With DFT (r2SCAN), we obtain for the Mössbauer signal from 151Eu nuclei in Ba2 Cu2 Eu2 O11 Ti2 (space group P4/mmm) a mean isomer shift δ with respect to EuF3 of -1.6 mm/s.